First-principles data

Calculations on Y3Ni3Si (space group C2/m) with r²SCAN yield a conventional cell volume (28 atoms) of 534.5 Å³.
With MEAM (force field), we obtain for MnFe5Ni4 (space group No. 47) a conventional cell volume (10 atoms) of 116.3 Å³.
Calculations on Pb(OH)Br (space group Pnma) with r²SCAN yield a volume of the unit cell (Z = 4) of 308.5 Å³.
Calculations on antimony oxychloride (space group No. 129) with r2SCAN+rVV10 yield a cell volume V of 106.1 Å³ and a number of atoms in the cell of 6.
Calculations on C40 molybdenum disilicide with r²SCAN yield a volume of the unit cell (Z = 3) of 119.7 Å³.
Calculations on TaNb2N3 (space group No. 123) with WC yield a volume of the conventional unit cell (6 atoms) of 75.48 Å³.
With r2SCAN+U, we obtain for Mg14ZnCoO16 (space group No. 123) a unit cell volume (Z = 1) of 299.2 Å³.
Calculations on L12 CuAu3 with PBE yield a conventional cell volume (Z = 1) of 66.70 Å³ and a volume per atom of 16.68 Å³.
With PBEsol, we obtain for Ba2Zr2Al7Bi (space group No. 164) a cell volume of 306.2 Å³ and a number of atoms in the cell of 12.
Calculations on BaNi2Ga5 (space group No. 71) with vdW-DF-cx yield a unit cell volume (Z = 2) of 289.0 Å³.
Calculations on TlGaSTe (space group Pm) with PBE yield a unit cell volume (Z = 2) of 257.6 Å³.
Calculations on K2SiP2 (space group No. 72) with r2SCAN+rVV10 yield a unit cell volume (Z = 4) of 531.6 Å³ and a volume per atom of 26.58 Å³.
With BEEF-vdW, we obtain for LuFeO3 orthoferrite a unit cell volume of 227.0 Å³ and a number of atoms in the cell of 20.
With PET-OMat-S (machine-learned potential), we obtain for Co2NiSi6 (space group Cmcm) a unit cell volume of 463.3 Å³, a number of formula units Z of 4 and a volume per atom of 12.87 Å³.
With r2SCAN+rVV10, we obtain for Zr8O8TeSe3S4 (space group No. 99) a volume of the conventional unit cell of 379.0 Å³ and a number of atoms in the cell of 24.
With r²SCAN, we obtain for SrCo6As4 (space group No. 187) a conventional cell volume (11 atoms) of 152.9 Å³.
Calculations on MoSi2N4 (space group No. 160) with r2SCAN+rVV10 yield a unit cell volume (hexagonal axes, Z = 3) of 215.7 Å³ and a volume per atom of 10.27 Å³.
Calculations on Pu2O2Te (space group No. 139) with r²SCAN yield a conventional cell volume (Z = 2) of 203.2 Å³ and a volume per atom of 20.32 Å³.
Calculations on KBe2BO3F2 (space group R32) with PBEsol yield a volume of the conventional unit cell (hexagonal axes) of 319.9 Å³ and a number of formula units Z of 3.
Calculations on lithium metagermanate (space group No. 36) with PBEsol yield a volume of the conventional unit cell (24 atoms) of 255.0 Å³.
Calculations on wurtzite MgO (space group P63mc) with rigid-ion Morse (force field) yield a volume of the conventional unit cell of 48.24 Å³, a number of formula units Z of 2 and a volume per atom of 12.06 Å³.
With r2SCAN+U, we obtain for Ni2MnRhO6 (space group No. 146) a volume of the conventional unit cell (hexagonal axes) of 292.8 Å³ and a number of formula units Z of 3.
Calculations on TiCoNiZn (space group F-43m) with LDA yield a cell volume V of 184.2 Å³ and a number of atoms in the cell of 16.
With RPBE, we obtain for barium tetratitanate (space group No. 59) a unit cell volume of 367.9 Å³ and a number of formula units Z of 2.